DFT results

Calculations on rhombohedral intermetallic ErNi3Al9 (space group R32, no. 155) with r2SCAN yield an absorptive part of the interband relative permittivity at 0.5 eV of 25, an absorptive part of the interband relative permittivity at 0.75 eV of 13, an absorptive part of the interband relative permittivity at 1 eV of 17, an absorptive part of the interband relative permittivity at 1.25 eV of 20, an absorptive part of the interband relative permittivity at 1.5 eV of 23 and an absorptive part of the interband relative permittivity at 2 eV of 21. With r2SCAN+rVV10, we obtain for Al0.48Zr0.31La0.21O1.655 glass (remark: a learned potential made the glass; this method failed its lab check; its conductivities tend to be low) an Allen-Feldman thermal conductivity at 100 K of 0.416 W m-1 K-1, an Allen-Feldman thermal conductivity at 150 K of 0.601 W m-1 K-1, an Allen-Feldman thermal conductivity at 200 K of 0.739 W m-1 K-1, an Allen-Feldman thermal conductivity at 250 K of 0.840 W m-1 K-1, an Allen-Feldman thermal conductivity at 400 K of 1.00 W m-1 K-1 and an Allen-Feldman thermal conductivity at 500 K of 1.06 W m-1 K-1.